monoclinic SbAsO4 [#11], excess electron self-trapped as a small polaron by r2SCAN+rVV10 -> Ec − Et 3.29 eV, lattice deformation energy 2.11 eV